Calculated properties

Compound	Space group	System	Theory	N(E) within ~0.2 eV of EF [states/eV per atom]	Spin polarization near the Fermi level [%]	Largest local magnetic moment (spin contribution) [Bohr magnetons]
monoclinic Hf2Zr2VSe10	C2/m	2D form, 1 layer thick	optB88-vdW	0.380	86.47	1.367